We ran DFT-r2SCAN on Zn2SiO4 (I-42d, no. 122) (P = 6 GPa) and found that its softest optical mode frequency at q = 0 (negative if unstable) is 91.06 1/cm, its direction-averaged optical dielectric constant is 3.211, its direction-averaged n(0) is 1.792 and its birefringence (n_e − n_o) is -0.021. In experiments on Zn2SiO4 (willemite, R-3) at ambient pressure, the refractive index is 1.691 (at 589 nm) and the size of the birefringence is 0.03 (at 589 nm).
We ran r²SCAN+rVV10 on the (10-14) surface of ordered Ba0.5Sr0.5Te0.5Se0.5 (R3m, no. 160) (SrTe-terminated, with BaSe beneath, from the bulk band edges) and found that its surface electron affinity χ is 2.54 eV.
We ran AM05 on La2FeRuGe2 (P21/m, no. 11) (SL with (m, n) = (2, 2)) (remark: doubtful: it includes the strain energy of another functional's geometry) and found that its formation energy is -0.58 eV per atom.
When RbAlBr6 (P1, no. 1) is calculated with DFT-HSE06, the computed electronic band gap is 3.31 eV.